ScAl3C3(0001) on a NiPS3(001) substrate by r2SCAN+rVV10 -> work of separation 1.25 J/m^2, shortest nearest-neighbor distance across the interface 2.69 Å
C6H10CdCl4N2 [P21/c, no. 14], electrons by HSE06+SOC -> S at carrier concentration 1e+18 cm⁻³ and T = 600 K -587 uV/K, S at carrier concentration 1e+19 cm⁻³ and T = 600 K -389 uV/K, S at carrier concentration 1e+20 cm⁻³ and T = 600 K -196 uV/K, S at carrier concentration 1e+21 cm⁻³ and T = 600 K -23 uV/K